- Bi2ZnF12 (P-1, triclinic): r²SCAN+rVV10 density of states effective mass of holes 20 m_0, N_v at 300 K 2.2e+21 cm⁻³, energy offset between the first and second valence bands 0.00 eV
- MnIn2Cl2F2 (C2/m): r²SCAN+U+rVV10 density of states effective mass of holes 2.5 m_0, N_v at 300 K 9.7e+19 cm⁻³, splitting between the top valence band and the next same-spin band 0.34 eV